Computed values

## hexagonal ScRbO$_2$ in P6$_3$/mmc
PET-OMAD-S (machine-learned potential) results
volume of the unit cell: 114.7 Å³
number of atoms in the cell: 8

## CsRb3Sb2F10 in Amm2
GGA-PBEsol results
unit cell volume: 634.4 Å³
number of formula units Z: 2
volume per atom: 19.83 Å³

## monoclinic In$_2$SeS in Pm
r2SCAN+D3(BJ) results
cell volume V: 450.5 Å³
number of formula units Z: 4
volume per atom: 28.16 Å³

## VMoBr6 in P-31m
vdW-DF-cx results
volume of the unit cell: 219.7 Å³
number of atoms in the cell: 8